DFT results

According to rVV10, PtCu3 [Pm-3m] (remark: doubtful) has an average electron speed at the Fermi level of 5.054 10⁵ m/s.
At the r²SCAN level, CrSi [P213] shows a minimum swap energy ΔE_swap over pairs of unlike atoms of 1.49 eV.
According to r²SCAN+rVV10, Rb2PdBr3Cl [Amm2] has a number of electrons in occupied 4p states per Rb atom of 6.0, an occupied Rb 4p band centre relative to the VBM of -9.44 eV, a number of electrons in occupied 4d states per Pd atom of 8.9, an occupied Pd 4d band centre relative to the VBM of -1.44 eV, a number of electrons in occupied 4p states per Br atom of 5.5 and an occupied Br 4p band centre relative to the VBM of -1.78 eV.
At the r²SCAN+U level, Ba₂La₂CoTe₂O₁₂ [R-3, No. 148] shows a Co-projected spin moment magnitude from a calculation with spin-orbit coupling of 2.62 μ_B.
According to r²SCAN+rVV10, paraelectric antimony sulphoiodide has a constant-volume specific heat capacity at 298 K of 0.254 J/g·K.
At the r²SCAN level, PtSiSb [Pbca, No. 61] shows a high-frequency dielectric constant of 26.2, an ε_ionic of 7.35, a real part of the refractive index of 5.11, a birefringence Δn of 0.439, a below-gap reflectance of 0.453 and an electronic polarizability volume of 12.5 Å³ per formula unit.
According to r²SCAN+rVV10, silicon monotelluride [Cmc2₁, No. 36] (at a temperature of 300 K) has a median velocity of phonons carrying heat along the best-conducting direction of 1.8 km/s and a κ-weighted median phonon lifetime for transport along the most conductive direction of 12 ps.
At the r²SCAN level, EuNb2V2O11 [R-3m] shows a number of electrons in occupied 5d states per Eu atom of 0.8, a Eu 5d-band center vs. EF (occupied states) of -5.36 eV, a number of electrons in occupied 4f states per Eu atom of 6.6, a Eu 4f-band center vs. EF (occupied states) of -0.37 eV, a number of electrons in occupied 4d states per Nb atom of 2.5 and a Nb 4d-band center vs. EF (occupied states) of -6.55 eV.